First-principles data

BaSrAg2P2 (barium strontium silver phosphide) (P-3m1) by r2SCAN+rVV10 -> vibrational entropy (50 K) 32.4 J/(mol K), vibrational entropy (100 K) 92.4 J/(mol K), vibrational entropy (200 K) 178.2 J/(mol K), vibrational entropy (298 K) 234.0 J/(mol K), vibrational entropy (600 K) 336.0 J/(mol K), vibrational entropy (1000 K) 411.6 J/(mol K)
Y3Sc2Al3O12 garnet by r²SCAN -> vibrational entropy (50 K) 10 J/(mol K), vibrational entropy (100 K) 58 J/(mol K), vibrational entropy (200 K) 190 J/(mol K), vibrational entropy (298 K) 318 J/(mol K), vibrational entropy (600 K) 608 J/(mol K), vibrational entropy (1000 K) 848 J/(mol K)